{"compound": "LuYTe3", "space_group": "R3m", "system": "neutral Te vacancy (V_Te)", "method": "HSE06+D3", "total magnetic moment change ΔM upon vacancy formation [Bohr magnetons]": 0.00}
{"compound": "Zn3BeS4", "space_group": "I-42m", "method": "r²SCAN", "ΔE(VB1–VB2) [eV]": 0.00}
{"compound": "film of Pd3Hf on HfO2", "method": "r²SCAN", "remark": "a learned potential made the glass", "Φ_m of the separated electrode [eV]": 4.197, "unrelaxed W_sep [J/m^2]": 1.955}
{"compound": "CaYb2SbBr3", "space_group": "P4/mmm", "method": "HSE", "calculated lowest direct bandgap [eV]": 1.60, "calculated band gap including spin-orbit coupling [eV]": 1.29, "calculated smallest same-k valence-to-conduction gap with SOC [eV]": 1.29}
{"compound": "LaB2C2", "space_group": "P4/mbm", "method": "r2SCAN + SOC", "remark": "The undoped crystal's own electrons and holes change the coefficient by 10 μV/K or more up to 10²¹ per cm³ at 300 K, up to 10²¹ at 600 K and up to 10²¹ at 900 K, and the second set's often at heavier doping and lower temperature too. Those values, of which some even have their sign reversed, hang on the overlap, and on giving electrons and holes the same relaxation time. r2SCAN can close a real gap", "Seebeck coefficient at zero doping and T = 300 K [μV/K]": -4, "Seebeck coefficient at zero doping and T = 600 K [μV/K]": -8, "Seebeck coefficient at zero doping and T = 900 K [μV/K]": -11}
{"compound": "Hf2VN4", "space_group": "R3m", "method": "r²SCAN", "density ρ [g/cc]": 9.46, "energy relative to competing phases [meV per atom]": 80, "cohesive energy of the solid [eV per atom]": 6.78, "Fermi-level density of states [per eV per atom]": 0.37}
{"compound": "Ni3Ge2", "space_group": "Pnma", "method": "r²SCAN", "pressure coefficient dν/dP of the highest optical mode at Γ [cm⁻¹ per GPa]": 3.62, "mode Grüneisen parameter of the highest-frequency zone-center phonon": 1.81, "pressure slope dν/dP of the highest-wavenumber Raman band [cm⁻¹ per GPa]": 3.62, "lowest mode Grüneisen parameter among Γ-point phonons above 50 cm⁻¹": 1.19, "bulk modulus under hydrostatic pressure [GPa]": 172, "frequency of the highest optical mode at q = 0 neglecting LO–TO splitting [cm⁻¹]": 344}
{"compound": "Y6NiSi2", "space_group": "P-62m", "method": "optB86b-vdW", "average volume per atom [Å3/atom]": 24.0}
{"compound": "C13H14O3S2", "space_group": "P21", "method": "r2SCAN+rVV10", "single-crystal elastic constant C44 [GPa]": 6.5, "single-crystal elastic constant C55 [GPa]": 3.5, "single-crystal elastic constant C66 [GPa]": 2.7, "single-crystal elastic constant C15 [GPa]": -2.7, "single-crystal elastic constant C25 [GPa]": 0.3, "single-crystal elastic constant C35 [GPa]": -1.0}
{"compound": "pyrochlore cadmium pyroniobate", "method": "r²SCAN", "incompressibility [GPa]": 165}
{"compound": "Sr2AgAl4Ge3", "space_group": "P-4m2", "method": "r²SCAN", "real part of the dielectric function at 633 nm": 0.64, "imaginary relative permittivity (2nk) at 633 nm": 18}
{"compound": "amorphous Al–Li–O (30.6 at.% Al, 15.7 at.% Li and 53.7 at.% O)", "method": "r2SCAN+rVV10", "remark": "a learned potential made the glass", "density ρ [g/cc]": 2.721, "Young modulus [GPa]": 115.662, "average number of nearest neighbors per cation": 4.130, "bond length (mean) [angstrom]": 1.848, "formation energy per atom (E_form) [eV per atom]": -3.010}